Rh2ZnAl (Fm-3m) was studied in r2SCAN, where its unit-cell volume (16 atoms) equals 211.3 Å³. Within optB88-vdW, CaCu2O3 (Pmmn) is found to have a volume of the unit cell of 151.8 Å³, a number of formula units Z of 2 and a volume per atom of 12.65 Å³. Within PBEsol, In5Zn (Cmmm) is found to have a volume of the unit cell of 286.0 Å³ and a number of formula units Z of 2. ScAgCuCd (F-43m) was studied in SevenNet-l3i5 (machine-learned potential), where its volume of the conventional unit cell (16 atoms) equals 288.3 Å³.